DFT results

formula & space group & method & result \\
\hline
NbRhSb & #216 & r²SCAN & Fermi-level DOS projected onto Nb 4d orbitals (per eV per Nb atom) 1.26; Fermi-level DOS projected onto Rh 4d orbitals (per eV per Rh atom) 0.44; Fermi-level DOS projected onto Sb 5s orbitals (per eV per Sb atom) 0.019; Fermi-level DOS projected onto Sb 5p orbitals (per eV per Sb atom) 0.13 \\
Ca$_{2}$Rh$_{4}$IrB$_{4}$ & #69 & r²SCAN & Fermi-level DOS projected onto Ca 3d orbitals (per eV per Ca atom) 0.14; Fermi-level DOS projected onto Rh 4d orbitals (per eV per Rh atom) 0.37; Fermi-level DOS projected onto Ir 5d orbitals (per eV per Ir atom) 0.31; Fermi-level DOS projected onto B 2p orbitals (per eV per B atom) 0.35 \\
TiNiPdCu & I-4m2 & r²SCAN & Fermi-level DOS projected onto Ti 3d orbitals (per eV per Ti atom) 0.86; Fermi-level DOS projected onto Ni 3d orbitals (per eV per Ni atom) 0.24; Fermi-level DOS projected onto Pd 4d orbitals (per eV per Pd atom) 0.10; Fermi-level DOS projected onto Cu 3d orbitals (per eV per Cu atom) 0.11 \\
Sc$_{6}$SbAs$_{2}$Te$_{3}$ & #12 & r²SCAN & Fermi-level DOS projected onto Sc 3d orbitals (per eV per Sc atom) 0.71; Fermi-level DOS projected onto Sb 5s orbitals (per eV per Sb atom) 0.005; Fermi-level DOS projected onto Sb 5p orbitals (per eV per Sb atom) 0.073; Fermi-level DOS projected onto As 4s orbitals (per eV per As atom) 0.003; Fermi-level DOS projected onto As 4p orbitals (per eV per As atom) 0.034; Fermi-level DOS projected onto Te 5s orbitals (per eV per Te atom) 0.003 \\
LaPt$_{2}$Zn$_{5}$ & #71 & r²SCAN & Fermi-level DOS projected onto La 5d orbitals (per eV per La atom) 0.77; Fermi-level DOS projected onto La 4f orbitals (per eV per La atom) 0.11; Fermi-level DOS projected onto Pt 5d orbitals (per eV per Pt atom) 0.20; Fermi-level DOS projected onto Zn 3d orbitals (per eV per Zn atom) 0.008 \\
Zr$_{4}$Rh$_{3}$Pt & #6 & r²SCAN & Fermi-level DOS projected onto Zr 4d orbitals (per eV per Zr atom) 0.96; Fermi-level DOS projected onto Rh 4d orbitals (per eV per Rh atom) 0.28; Fermi-level DOS projected onto Pt 5d orbitals (per eV per Pt atom) 0.17 \\
Sc$_{5}$PtIn$_{4}$ & #123 & r²SCAN & Fermi-level DOS projected onto Sc 3d orbitals (per eV per Sc atom) 0.82; Fermi-level DOS projected onto Pt 5d orbitals (per eV per Pt atom) 0.23; Fermi-level DOS projected onto In 5s orbitals (per eV per In atom) 0.026; Fermi-level DOS projected onto In 5p orbitals (per eV per In atom) 0.23 \\
ErCu2Ge2 & I4/mmm & r²SCAN & Fermi-level DOS projected onto Er 5d orbitals (per eV per Er atom) 0.35; Fermi-level DOS projected onto Cu 3d orbitals (per eV per Cu atom) 0.073; Fermi-level DOS projected onto Ge 4s orbitals (per eV per Ge atom) 0.015; Fermi-level DOS projected onto Ge 4p orbitals (per eV per Ge atom) 0.19 \\